Simulation summary

formula, symmetry, functional, result
RbNa2CeCl6, R3, r²SCAN+U, Rb-site Vzz 2.44 ×10²¹ V/m²; electric field gradient asymmetry η at the rubidium nucleus 0.00; unsigned quadrupole coupling constant (QCC) of Rb 7.89 MHz; frequency of the uppermost Rb NQR line 3.95 MHz
SrB2O2(OH)4, C2/c, r²SCAN, Sr-site Vzz -4.86 ×10²¹ V/m²; electric field gradient asymmetry η at the strontium nucleus 0.92; unsigned quadrupole coupling constant (QCC) of Sr 35.8 MHz; frequency of the uppermost Sr NQR line 5.54 MHz; B-site Vzz -0.38 ×10²¹ V/m²; electric field gradient asymmetry η at the boron nucleus 0.90
C14H16MnN2O6, P21/c, r²SCAN+rVV10, N-site Vzz -7.86 ×10²¹ V/m²; electric field gradient asymmetry η at the nitrogen nucleus 0.25; unsigned quadrupole coupling constant (QCC) of N 3.88 MHz; frequency of the uppermost N NQR line 3.15 MHz; Mn-site Vzz -1.00 ×10²¹ V/m²; electric field gradient asymmetry η at the manganese nucleus 0.84
Ca2Pd3Ge4Si, P-4m2, r²SCAN, Ca-site Vzz 1.81 ×10²¹ V/m²; electric field gradient asymmetry η at the calcium nucleus 0.14; unsigned quadrupole coupling constant (QCC) of Ca 1.79 MHz; frequency of the uppermost Ca NQR line 0.382 MHz; Si-site Vzz -2.79 ×10²¹ V/m²; electric field gradient asymmetry η at the silicon nucleus 0.00
Nb3ZnN, Cmcm, r²SCAN, Zn-site Vzz -3.72 ×10²¹ V/m²; electric field gradient asymmetry η at the zinc nucleus 0.82; unsigned quadrupole coupling constant (QCC) of Zn 11.0 MHz; frequency of the uppermost Zn NQR line 2.99 MHz; N-site Vzz -1.29 ×10²¹ V/m²; electric field gradient asymmetry η at the nitrogen nucleus 0.49
GeB4O7, Pmn21, r²SCAN, Ge-site Vzz -12.2 ×10²¹ V/m²; electric field gradient asymmetry η at the germanium nucleus 0.08; unsigned quadrupole coupling constant (QCC) of Ge 57.7 MHz; frequency of the uppermost Ge NQR line 9.62 MHz
CsTl2NbO4, Pmn21, r²SCAN+rVV10, Cs-site Vzz 6.27 ×10²¹ V/m²; electric field gradient asymmetry η at the cesium nucleus 0.83; unsigned quadrupole coupling constant (QCC) of Cs 0.520 MHz; frequency of the uppermost Cs NQR line 0.103 MHz; Tl-site Vzz -7.54 ×10²¹ V/m²; electric field gradient asymmetry η at the thallium nucleus 0.31
K4Ac3PuS8, R-3m, r²SCAN+rVV10, Ac-site Vzz 15.6 ×10²¹ V/m²; electric field gradient asymmetry η at the actinium nucleus 0.35
Ca3EuBr8, R-3m, r²SCAN+rVV10, Eu-site Vzz 1.28 ×10²¹ V/m²; electric field gradient asymmetry η at the europium nucleus 0.00; unsigned quadrupole coupling constant (QCC) of Eu 28.0 MHz; frequency of the uppermost Eu NQR line 8.41 MHz
ordered Sr2CuW0.2Mo0.8O6, C2/m, r²SCAN+U, W-site Vzz -6.83 ×10²¹ V/m²; electric field gradient asymmetry η at the tungsten nucleus 0.19
ordered Y2BiTe0.5Se0.5, P2/m, r²SCAN+rVV10, Te-site Vzz -4.85 ×10²¹ V/m²; electric field gradient asymmetry η at the tellurium nucleus 0.41; Se-site Vzz -2.58 ×10²¹ V/m²; electric field gradient asymmetry η at the selenium nucleus 0.55
cubic cesium silver antimony bromide, -, r²SCAN+rVV10, Cs-site Vzz 0.00 ×10²¹ V/m²; Ag-site Vzz 0.00 ×10²¹ V/m²; Sb-site Vzz 0.00 ×10²¹ V/m²; Br-site Vzz 30.3 ×10²¹ V/m²; electric field gradient asymmetry η at the bromine nucleus 0.00; unsigned quadrupole coupling constant (QCC) of Br 226 MHz
Ba3Cu2Zn2As4, P-3m1, r²SCAN+rVV10, Cu-site Vzz 11.5 ×10²¹ V/m²; electric field gradient asymmetry η at the copper nucleus 0.00; unsigned quadrupole coupling constant (QCC) of Cu 61.2 MHz; frequency of the uppermost Cu NQR line 30.6 MHz; Zn-site Vzz 0.09 ×10²¹ V/m²; electric field gradient asymmetry η at the zinc nucleus 0.00
lanthanum silver oxysulfide (LaAgOS), P4/nmm, r²SCAN, Ag-site Vzz -1.30 ×10²¹ V/m²; electric field gradient asymmetry η at the silver nucleus 0.00; La-site Vzz 9.93 ×10²¹ V/m²; electric field gradient asymmetry η at the lanthanum nucleus 0.00; unsigned quadrupole coupling constant (QCC) of La 49.5 MHz; frequency of the uppermost La NQR line 10.6 MHz
Y3RhZn, Fmmm, r²SCAN, Rh-site Vzz -5.34 ×10²¹ V/m²; electric field gradient asymmetry η at the rhodium nucleus 0.95; Zn-site Vzz -0.56 ×10²¹ V/m²; electric field gradient asymmetry η at the zinc nucleus 0.73; unsigned quadrupole coupling constant (QCC) of Zn 1.65 MHz; frequency of the uppermost Zn NQR line 0.456 MHz
C7H12ClO6P, P-1, r²SCAN+rVV10, P-site Vzz 2.34 ×10²¹ V/m²; electric field gradient asymmetry η at the phosphorus nucleus 0.90; Cl-site Vzz 36.5 ×10²¹ V/m²; electric field gradient asymmetry η at the chlorine nucleus 0.06; unsigned quadrupole coupling constant (QCC) of Cl 72.2 MHz; frequency of the uppermost Cl NQR line 36.1 MHz
orthorhombic neodymium orthoferrite, -, r²SCAN+U, Fe-site Vzz 0.92 ×10²¹ V/m²; electric field gradient asymmetry η at the iron nucleus 0.64
YbCu2Ge2, I4/mmm, r²SCAN, Cu-site Vzz -0.34 ×10²¹ V/m²; electric field gradient asymmetry η at the copper nucleus 0.00; unsigned quadrupole coupling constant (QCC) of Cu 1.79 MHz; frequency of the uppermost Cu NQR line 0.897 MHz; Ge-site Vzz 5.50 ×10²¹ V/m²; electric field gradient asymmetry η at the germanium nucleus 0.00
CsPb2InBr8, P-1, r²SCAN+rVV10, Cs-site Vzz -3.68 ×10²¹ V/m²; electric field gradient asymmetry η at the cesium nucleus 0.77; unsigned quadrupole coupling constant (QCC) of Cs 0.305 MHz; frequency of the uppermost Cs NQR line 0.061 MHz; Pb-site Vzz -10.3 ×10²¹ V/m²; electric field gradient asymmetry η at the lead nucleus 0.62
NaW2O5(AsO4), P212121, r²SCAN, Na-site Vzz -0.98 ×10²¹ V/m²; electric field gradient asymmetry η at the sodium nucleus 0.90; unsigned quadrupole coupling constant (QCC) of Na 2.47 MHz; frequency of the uppermost Na NQR line 1.39 MHz; As-site Vzz 5.43 ×10²¹ V/m²; electric field gradient asymmetry η at the arsenic nucleus 0.75
ScGaF6, Fm-3m, r²SCAN, Sc-site Vzz 0.00 ×10²¹ V/m²; Ga-site Vzz 0.00 ×10²¹ V/m²; F-site Vzz 11.4 ×10²¹ V/m²; electric field gradient asymmetry η at the fluorine nucleus 0.00
Hg3Te3SO12, P-1, r²SCAN+rVV10, S-site Vzz 0.91 ×10²¹ V/m²; electric field gradient asymmetry η at the sulfur nucleus 0.37; unsigned quadrupole coupling constant (QCC) of S 1.53 MHz; frequency of the uppermost S NQR line 0.781 MHz
RbMgAlCl6, P-31c, r²SCAN+rVV10, Rb-site Vzz -4.00 ×10²¹ V/m²; electric field gradient asymmetry η at the rubidium nucleus 0.00; unsigned quadrupole coupling constant (QCC) of Rb 12.9 MHz; frequency of the uppermost Rb NQR line 6.45 MHz; Mg-site Vzz 0.23 ×10²¹ V/m²; electric field gradient asymmetry η at the magnesium nucleus 0.00
MoPt4Cu, C2/m, r²SCAN, Mo-site Vzz 1.78 ×10²¹ V/m²; unsigned quadrupole coupling constant (QCC) of Mo 0.948 MHz; frequency of the uppermost Mo NQR line 0.267 MHz; Cu-site Vzz -0.53 ×10²¹ V/m²; electric field gradient asymmetry η at the copper nucleus 0.16
Hf2PdPt3, P4mm, r²SCAN, Pd-site Vzz -9.11 ×10²¹ V/m²; electric field gradient asymmetry η at the palladium nucleus 0.00; unsigned quadrupole coupling constant (QCC) of Pd 145 MHz; frequency of the uppermost Pd NQR line 43.6 MHz
YRh2Cu3, P6/mmm, r²SCAN, Y-site Vzz 10.5 ×10²¹ V/m²; electric field gradient asymmetry η at the yttrium nucleus 0.00; Rh-site Vzz -6.47 ×10²¹ V/m²; electric field gradient asymmetry η at the rhodium nucleus 0.00; Cu-site Vzz 4.47 ×10²¹ V/m²; electric field gradient asymmetry η at the copper nucleus 0.24
Hf2Ti4In2N, I4/mmm, r²SCAN, Hf-site Vzz -29.7 ×10²¹ V/m²; electric field gradient asymmetry η at the hafnium nucleus 0.07; unsigned quadrupole coupling constant (QCC) of Hf 2420 MHz; frequency of the uppermost Hf NQR line 518 MHz; Ti-site Vzz -7.96 ×10²¹ V/m²; electric field gradient asymmetry η at the titanium nucleus 0.05
ScMg4, I4/mmm, r²SCAN, Sc-site Vzz 1.72 ×10²¹ V/m²; electric field gradient asymmetry η at the scandium nucleus 0.00; unsigned quadrupole coupling constant (QCC) of Sc 9.15 MHz; frequency of the uppermost Sc NQR line 1.96 MHz
CsPbPaS4, Imma, r²SCAN+rVV10, Cs-site Vzz 6.42 ×10²¹ V/m²; electric field gradient asymmetry η at the cesium nucleus 0.70; unsigned quadrupole coupling constant (QCC) of Cs 0.532 MHz; frequency of the uppermost Cs NQR line 0.108 MHz; Pb-site Vzz 13.3 ×10²¹ V/m²; electric field gradient asymmetry η at the lead nucleus 0.24
A15 V3Sb, Pm-3n, r²SCAN, V-site Vzz -2.08 ×10²¹ V/m²; electric field gradient asymmetry η at the vanadium nucleus 0.00; unsigned quadrupole coupling constant (QCC) of V 2.62 MHz; frequency of the uppermost V NQR line 0.561 MHz; Sb-site Vzz 0.00 ×10²¹ V/m²
LiSAF (LiSrAlF6), P-31c, r²SCAN, Li-site Vzz 0.009 ×10²¹ V/m²; electric field gradient asymmetry η at the lithium nucleus 0.00; unsigned quadrupole coupling constant (QCC) of Li 0.0083 MHz; frequency of the uppermost Li NQR line 0.0042 MHz; Sr-site Vzz -4.41 ×10²¹ V/m²; electric field gradient asymmetry η at the strontium nucleus 0.00
MnRhSn4, I422, r²SCAN, Mn-site Vzz -2.45 ×10²¹ V/m²; electric field gradient asymmetry η at the manganese nucleus 0.00; unsigned quadrupole coupling constant (QCC) of Mn 19.6 MHz; frequency of the uppermost Mn NQR line 5.88 MHz; Rh-site Vzz -5.10 ×10²¹ V/m²; electric field gradient asymmetry η at the rhodium nucleus 0.00